{"formula": "Cs3Sb7", "sg": "R-3", "xc": "r2SCAN+rVV10", "net magnetic moment [μB/formula unit]": 0.00}
{"formula": "Cr₅O₁₂", "sg": "P2₁3", "xc": "r2SCAN+U", "total magnetic moment [μB per formula unit]": 0.00}
{"formula": "ZrFe4Pd", "sg": "F-43m", "xc": "vdW-DF-cx", "total moment μ_tot [μB per formula unit]": 8.59}
{"formula": "ZnFe7O8", "sg": "P2/c", "xc": "r2SCAN+U", "total magnetic moment per formula unit [μB]": 4.0}
{"formula": "BaCe₂VN₅", "sg": "Immm", "xc": "r2SCAN meta-GGA", "total magnetic moment [μB/formula unit]": 0.00}
{"formula": "Ca2MgN", "sg": "R-3m", "xc": "r2SCAN meta-GGA", "net magnetic moment per f.u. [μ_B]": 0.00}
{"formula": "ZnSiSb2", "sg": "I-42d", "xc": "r2SCAN+rVV10", "magnetic moment [μB/formula unit]": 0.00}
{"formula": "beta′-LiNiPO₄", "xc": "r2SCAN+U", "total magnetic moment [μB per formula unit]": 0.00}